Computed values

crystal; space group; functional; result
ReTa; Pm-3m; PBEsol; volume of the conventional unit cell (2 atoms) 31.91 Å³
Mn3Si2F6; R-3m; r2SCAN+U; "cell volume (hexagonal axes) 498.0 Å³; number of formula units Z 3"
AlGa4As5; I-4; GFN1-xTB (tight binding); "conventional cell volume (20 atoms) 471.0 Å³; volume per atom 23.55 Å³"
Ag2Cs2Te4Zr; C222; r2SCAN; "conventional cell volume 677.0 Å³; number of atoms in the cell 18"
MgZnSe2; P63mc; PBE; "cell volume V 202.1 Å³; number of formula units Z 2"
O5Y2Zr; Pnma; r2SCAN+rVV10; "volume of the unit cell (Z = 4) 374.1 Å³; volume per atom 11.69 Å³"
neodymium sulfide iodide (NdSI); R-3m; r2SCAN+rVV10; "unit-cell volume (hexagonal axes) 607.3 Å³; number of formula units Z 6"
Ag2Ni5; I4/mmm; PBEsol; "cell volume V 170.4 Å³; number of atoms in the cell 14"